At the r2SCAN level, Nb10Mo (C2/m, No. 12) shows a shortest Mo–neighbor distance in the first coordination shell of 2.764 angstrom and a longest Mo–neighbour distance in the first coordination sphere of 2.846 angstrom.